Within r2SCAN, TiCo3Al2 [Cmmm] (remark: metallic, and in good metals electrons carry most of the heat) is found to have a K/G of 1.46, a longitudinal speed of sound of 7.19 km/s, a transverse elastic wave velocity vt of 4.31 km/s, an average speed of sound of 4.77 km/s, a T_Debye of 619 K and a κ_min of 1.7 W/m-K.

Zn5GaAl2 [Pbam] was studied in r2SCAN, where its ħω_p equals 10.66 eV, its √⟨v_F²⟩ equals 15.3 ×10⁵ m/s, its ρλ equals 6.86 ×10⁻¹⁶ Ω m², its minimum plasma frequency equals 10.11 eV, its max. plasma freq. equals 11.26 eV and its ρλ product along the best axis equals 6.14 ×10⁻¹⁶ Ω m².

KCuS [Cmcm] was studied in PET-MAD-S 1.6 (machine-learned potential), where its lowest zone-center optical phonon frequency (negative if imaginary) equals 63.45 cm-1.

A neutral Ru vacancy in Gd2RuO6 [C2/c] (Ru-rich) was studied in r2SCAN, where its unrelaxed defect formation energy equals 12.06 eV and its net moment change equals 2 Bohr magnetons.

Within r2SCAN, Ca6SeS5 [C2/m] is found to have a Fröhlich α (holes) of 1.92, a h⁺ polaron binding energy of 81 meV, a polaron-renormalized hole effective mass of 1.2 m_0 and an average LO phonon energy of 41 meV.

Within r2SCAN, Mn2S3 [P-31c] is found to have an E_f of -0.88 eV atom⁻¹.

Within r2SCAN+rVV10, rhombohedral RbLaSe2(11-20) on top of trigonal ThCu2P2(10-11) is found to have a separation work of 0.82 J/m2, a minimum distance across the interface d_min of 2.54 Å and an interfacial dipole of -0.88 eV.

intermetallic FeAlPb [No. 107] was studied in SCAN, where its D(E) averaged from about 0.2 eV below to about 0.2 eV above EF equals 0.540 states/eV per atom, its average band velocity magnitude at EF equals 5.109 10⁵ m/s, its spin polarization ratio near the Fermi energy equals -40.37 % and its largest on-site spin moment equals 2.611 Bohr magnetons.

Within HSE06 with r2SCAN's spin-orbit shift, Bi2Se3/InSe bilayer is found to have a computed band gap Eg of InSe of 2.39 eV.

Within r2SCAN, intermetallic Zr3NiRh2Al3 [No. 189] is found to have a density of states at the Fermi level of 0.49 per eV per atom.

Within r2SCAN+rVV10, amorphous 41.8Al2O3·41.1TiO2·17HfO2 (remark: a learned potential made the glass) is found to have an optical relative permittivity ε_opt of 3.77 and a static dielectric constant of 15.0.

MnCo4Ga3 [R-3m] was studied in r2SCAN, where its worst-axis ρ0λ equals 216 ×10⁻¹⁶ Ω m².

Within r2SCAN, a neutral lanthanum monovacancy in lanthanum copper oxide LaCuO3 [No. 167] (La-rich growth conditions) is found to have an unrelaxed defect formation energy of 14.21 eV.

the potassium thallium copper chloride KTl2CuCl5 [No. 72] was studied in r2SCAN+rVV10, where its valence-band separation Ev1 − Ev2 within the VBM spin channel equals 0.05 eV.

Within r2SCAN+rVV10, AuSbTe [C2/c] (at 300 K) is found to have a median mean free path (MFP) of heat-conducting phonons of 37 nm, a median vg (heat carriers) of 1.4 km/s and a median relaxation time τ of the heat carriers of 26 ps.

Within r2SCAN+rVV10, C10H8N2S2 [No. 14] is found to have a mean net atomic charge of C from Bader analysis of 0.16 e, a mean net atomic charge of H from Bader analysis of 0.07 e, a mean net atomic charge of N from Bader analysis of -1.29 e and a mean net atomic charge of S from Bader analysis of 0.19 e.

Within r2SCAN, the silver bismuth cadmium oxide Ag3BiCd2O6 [No. 12] is found to have a dν/dP of the highest-wavenumber mode of 7.2 cm-1/GPa, a mode Grüneisen parameter γ(ω_max) of 1.20, a lowest mode Grüneisen constant from 50 cm-1 upwards of -1.2 and a volumetric elastic modulus of 97 GPa.

the strontium rhodium zinc antimonide Sr2Rh3ZnSb4 [No. 115] was studied in r2SCAN, where its interband contribution to ε2 at 3 eV equals 6.3 and its interband contribution to ε2 at 5 eV equals 8.0.

Within r2SCAN with spin–orbit coupling, intermetallic CoNi6Rh [No. 123] is found to have a MAE per unit volume of -0.76 MJ/m³, a magnetocrystalline anisotropy energy of -0.060 meV per magnetic atom and a total spin magnetisation (μ₀M_spin) of 0.99 T.

orthorhombic palladium diselenide [No. 61] (structure relaxed at the r²SCAN level) was studied in DD-RSH-CAM with spin-orbit coupling, where its computed smallest valence-to-conduction band separation at the same k-point equals 1.59 eV.

intermetallic Sr2MgHg3 [No. 8] was studied in HSE06, where its E_f equals -0.45 eV atom⁻¹.

intermetallic VAu6In [No. 123] was studied in r2SCAN, where its computed energy gap including spin-orbit interaction equals 0.00 eV.

Within r2SCAN, the barium tungsten oxide Ba3W2O9 [No. 167] is found to have a vibrational contribution to the free energy at 50 K of 59 meV/atom, a vibrational contribution to the free energy at 100 K of 56 meV/atom, a vibrational contribution to the free energy at 200 K of 41 meV/atom, a vibrational contribution to the free energy at 298 K of 19 meV/atom, a vibrational contribution to the free energy at 600 K of -87 meV/atom and a vibrational contribution to the free energy at 1000 K of -284 meV/atom.

Within r2SCAN+U, the titanium vanadium oxide Ti3VO8 [No. 21] is found to have an E_f of -2.98 eV atom⁻¹.